Computed values

Task: estimate the r2SCAN+rVV10 result for AgBF4 in Pnma, orthorhombic.
Answer: cell volume V 273.6 Å³ and number of formula units Z 4

Task: estimate the DFT-r2SCAN result for AsTa in Cmcm, orthorhombic.
Answer: cell volume V (Z = 12) 407.5 Å³

Task: estimate the r2SCAN+rVV10 result for C8H6BrN3O2 in P-1 (remark: doubtful: the cell isn't fully relaxed).
Answer: cell volume V 420.9 Å³ and number of formula units Z 2

Q: What does SevenNet-0 (machine-learned potential) give for Ca2S4Sn in Pbam, orthorhombic?
A: The cell volume V is 325.7 Å³ and the number of formula units Z is 2.

Task: estimate the DFT-HSE06 result for Al3GaLa2Pt4 in P-4m2, tetragonal.
Answer: cell volume V 194.2 Å³ and number of formula units Z 1

Q: What does DFT-PBE give for O6ScSn2Ta in Fm-3m, cubic?
A: The cell volume V (40 atoms) is 544.2 Å³ and the volume per atom is 13.60 Å³.

Task: estimate the DFT-r2SCAN result for Cr8Se13 in P-1, triclinic.
Answer: cell volume V (42 atoms) 862.3 Å³

Q: What does SevenNet-0 (machine-learned potential) give for AuIn3Zr4 in P4/mmm, tetragonal?
A: The cell volume V is 176.0 Å³, the number of formula units Z is 1 and the volume per atom is 22.00 Å³.

Q: What does PET-OMat-S (machine-learned potential) give for Mg2Si3 in Pnnm, orthorhombic?
A: The cell volume V (Z = 2) is 192.5 Å³.

Task: estimate the DFT-HSE06 result for Mo2WNi3P3 in Amm2.
Answer: cell volume V (18 atoms) 215.8 Å³

Task: estimate the PET-MAD-S 1.6 (machine-learned potential) result for Cd3ZnTe4 in Cm.
Answer: cell volume V 1070 Å³, number of atoms in the cell 32 and volume per atom 33.44 Å³

Task: estimate the DFT-r2SCAN result for MnNi4Ta in F-43m, cubic.
Answer: cell volume V 290.4 Å³, number of atoms in the cell 24 and volume per atom 12.10 Å³

Q: What does DFT-HSE06 give for DyYF6 in P321?
A: The cell volume V (24 atoms) is 276.5 Å³ and the volume per atom is 11.52 Å³.

Q: What does DFT-r2SCAN give for MoO6ScSr2 in P21/c, monoclinic?
A: The cell volume V (20 atoms) is 257.2 Å³.

Task: estimate the MACE-MPA-0 (machine-learned potential) result for O3W in P-421m, tetragonal.
Answer: cell volume V (16 atoms) 231.5 Å³

Task: estimate the PET-MAD-S 1.6 (machine-learned potential) result for BrF2La2N in P-6m2, hexagonal.
Answer: cell volume V (12 atoms) 252.4 Å³ and volume per atom 21.03 Å³

Task: estimate the PET-MAD-S 1.6 (machine-learned potential) result for N5Sc3Y2 in I4/mmm, tetragonal.
Answer: cell volume V (Z = 2) 255.7 Å³

Q: What does DFT-r2SCAN give for IrMgSn4 in P4/nbm, tetragonal?
A: The cell volume V (Z = 2) is 262.7 Å³ and the volume per atom is 21.89 Å³.

Q: What does DFT-PBEsol give for Cu2CdSiSSe3 in Cm?
A: The cell volume V is 336.6 Å³ and the number of atoms in the cell is 16.

Q: What does DFT-r2SCAN give for Be3ScN3 in P63/mmc?
A: The cell volume V (Z = 2) is 114.0 Å³ and the volume per atom is 8.140 Å³.

Task: estimate the DFT-r2SCAN result for hexagonal Co2Ge in P63/mmc.
Answer: cell volume V 69.06 Å³ and number of atoms in the cell 6

Task: estimate the rSCAN result for HfMgRhRu in F-43m, cubic.
Answer: cell volume V (Z = 4) 253.5 Å³ and volume per atom 15.85 Å³

Task: estimate the DFT-r2SCAN result for Fe3Sc2Si in P63/mmc, hexagonal (remark: doubtful).
Answer: cell volume V (12 atoms) 174.6 Å³ and volume per atom 14.55 Å³

Q: What does PET-OMAD-S (machine-learned potential) give for alpha-GeTe?
A: The cell volume V (hexagonal axes, Z = 3) is 156.6 Å³.

Q: What does DFT-PBEsol give for InN in P42/mnm, tetragonal?
A: The cell volume V (8 atoms) is 129.0 Å³ and the volume per atom is 16.13 Å³.

Q: What does DFT-r2SCAN give for Pt3Zr5 in P63/mcm, hexagonal?
A: The cell volume V is 318.4 Å³ and the number of formula units Z is 2.

Q: What does DFT-r2SCAN give for Ca8Rh in Fm-3m?
A: The cell volume V (36 atoms) is 1408 Å³.

Task: estimate the PBE+SOC result for zinc-blende ZnS in F-43m.
Answer: cell volume V (8 atoms) 165.4 Å³

Q: What does rVV10 give for S5SeV3 in Cm, monoclinic?
A: The cell volume V is 323.6 Å³ and the number of formula units Z is 2.

Task: estimate the revPBE result for Au3Hf in Pmmn, orthorhombic.
Answer: cell volume V 149.6 Å³ and number of formula units Z 2

Task: estimate the DFT-r2SCAN result for LiTlO2 in P3m1.
Answer: cell volume V (4 atoms) 51.57 Å³ and volume per atom 12.89 Å³

Task: estimate the DFT-HSE06 result for Mg2SSe3 in Pm, monoclinic.
Answer: cell volume V 142.3 Å³ and number of atoms in the cell 6